Calculated properties

crystal; space group; functional; remark; result
TiPt3In2; P4/mmm; MACE-MPA-0 (machine-learned potential); doubtful: it relaxed to a cell whose proportions differ from the given one's by over 8%; "volume of the unit cell 104.2 Å³; number of atoms in the cell 6; volume per atom 17.36 Å³"
Cu3In3Al2As2Se6; I-43m; r2SCAN+rVV10; -; "volume of the unit cell 1519 Å³; number of formula units Z 4; volume per atom 23.74 Å³"
NiPdTe; Pnma; r²SCAN; -; "volume of the unit cell 199.6 Å³; number of formula units Z 4; volume per atom 16.63 Å³"
LiTaO3; R-3c; B3LYP; -; "volume of the unit cell (hexagonal axes) 323.1 Å³; number of atoms in the cell 30"
NaPbSb; P63mc; r2SCAN+rVV10; -; volume of the unit cell (Z = 2) 203.3 Å³
Ti3NbS8; P-3m1; GFN1-xTB (tight binding); doubtful: it relaxed to a cell whose proportions differ from the given one's by over 8%; "volume of the unit cell 198.8 Å³; number of formula units Z 1; volume per atom 16.56 Å³"
cesium tetrachloromanganate(II); I4/mmm; r2SCAN+U+rVV10; -; "volume of the unit cell 437.8 Å³; number of formula units Z 2"
Si5C3; P-43m; GGA-PBE; -; volume of the unit cell (8 atoms) 101.6 Å³